Ta2Nb2As5P3 (P1) by r²SCAN -> P–neighbour distance averaged over the 6 closest atoms 2.679 angstrom